Simulation summary

Task: estimate the PBEsol result for Cs2I2S5O (space group Cm, no. 8).
Answer: volume of the conventional unit cell (20 atoms) 573.7 Å³ and volume per atom 28.69 Å³

Task: estimate the r²SCAN result for Mg2SnGeN4 (space group Pmn2_1, no. 31).
Answer: cell volume V (16 atoms) 203.8 Å³

Q: What does PBEsol give for IrRhCdIn (space group F-43m, no. 216)?
A: The cell volume V is 259.5 Å³, the number of formula units Z is 4 and the volume per atom is 16.22 Å³.

Q: What does r²SCAN give for In4GaNAs4 (space group I-4, no. 82)?
A: The cell volume (20 atoms) is 483.9 Å³ and the volume per atom is 24.19 Å³.

Task: estimate the LDA+U result for CaCrF6 (space group R-3, no. 148).
Answer: cell volume V (hexagonal axes, 24 atoms) 307.6 Å³

Task: estimate the PBE result for Ga3PAs2 (space group Cm, no. 8).
Answer: volume of the conventional unit cell 545.2 Å³ and number of atoms in the cell 24

Q: What does r²SCAN give for Lu2Cu2S2TeSe (space group Cm, no. 8)?
A: The unit cell volume is 357.0 Å³ and the number of atoms in the cell is 16.

Q: What does PBE+U give for KNaCrF6 (space group P6_3mc, no. 186)?
A: The unit cell volume (Z = 2) is 266.8 Å³.